First-principles data

With r2SCAN, we obtain for weberite-type Sm<sub>3</sub>TaO<sub>7</sub> (Cmcm, no. 63) a self-trapped electron level depth of 1.98 eV and a self-trapping energy E<sub>ST</sub> for electrons of 0.83 eV.